* La₂TiRh₃P₄ (space group P4̄m2): DFT-r2SCAN interband ε2 (3 eV) 11, interband ε2 (5 eV) 9.9
* LiCe₂NiS₅ (space group Cmc2₁): DFT-r2SCAN theoretical band gap 0.00 eV
* Cs2TlBiF6 (space group Fm-3m): r2SCAN + SOC r2SCAN gap with the coupling 2.18 eV
* Y₂Pd₅Cu₅ (space group Pmmm): DFT-r2SCAN electrons per atom (filled shells, Y 4d) 1.9, band centre from the Fermi level (filled shells, Y 4d) -2.97 eV, electrons per atom (filled shells, Pd 4d) 9.4, band centre from the Fermi level (filled shells, Pd 4d) -3.12 eV, electrons per atom (filled shells, Cu 3d) 9.8, band centre from the Fermi level (filled shells, Cu 3d) -2.77 eV
* HfTa₃Ga₂ (space group Fmm2): DFT-r2SCAN states at the Fermi level 0.51 per eV per atom
* Ti₅V₃N₂ (space group I4/mmm): PET-OMAD-S (machine-learned potential) elastic Debye temperature 530.1 K
* xenotime ErPO₄, hydrogen interstitial defect, in the growth limit that most favours this defect: r2SCAN with HSE06 band edges (remark: further charges may be stable) formation energy with Fermi level at valence band top (charge +1) -1.73 eV, formation energy with Fermi level at valence band top (charge 0) 4.12 eV, formation energy with Fermi level at valence band top (charge -1) 8.09 eV
* Ba₂VN₃ (space group Cmce), tungsten at the vanadium position: r2SCAN with HSE06 band edges (remark: further charges may be stable) unpaired electrons (charge +1) 0.00, unpaired electrons (charge 0) 1
* HfZr₆N₇ (space group C2/m), neutral hafnium on the zirconium site (site 3 of 3), 28 atoms per supercell, pure elements as reference: r2SCAN+D3(BJ) formation energy 0.12 eV
* Pm-3n Nb3Ge(100) on I-4 ZnGa2S4(100): r2SCAN+rVV10 shortest distance across 2.46 Å, interface dipole -2.30 eV
* BeOsGe (space group I4mm): PET-OMat-S (machine-learned potential) (remark: without LO-TO splitting) highest zone-center phonon 456 cm⁻¹
* CuSc₂(P₂O₇)₂ (space group P2₁/c): r2SCAN+U electrons per atom (filled shells, O 2p) 5.0, band centre from the valence band top (filled shells, O 2p) -2.93 eV